Computed values

Formula & Symmetry & Method & CIE L* & CIELAB red-green coordinate a* & CIE b* & CIELAB chroma C* \\
\hline
YMg$_6$Ni$_6$ & Immm, orthorhombic & DFT (r2SCAN) & 80 & 6 & 7 & 10 \\
BaAu2In2 & I4/mmm & DFT (r2SCAN) & 84 & -2 & 14 & 14 \\
tr3-CaSi$_2$ & - & DFT (r2SCAN) & 71 & -1 & -5 & 5 \\
Hf$_4$CuGa & P4/mcc, tetragonal & DFT (r2SCAN) & 76 & 1 & 5 & 5 \\
La$_2$Pt$_4$Sn$_3$Bi & P-4m2, tetragonal & DFT (r2SCAN) & 76 & -1 & 11 & 11 \\
Fe$_4$Au & I4/m, tetragonal & DFT (r2SCAN) & 79 & 3 & 3 & 4 \\
ScPd$_2$AgGa$_2$ & P-3m1, trigonal & DFT (r2SCAN) & 77 & 6 & 9 & 11 \\
Zr$_2$Zn$_{15}$Al$_2$ & R-3m, rhombohedral & DFT (r2SCAN) & 80 & 2 & -2 & 3 \\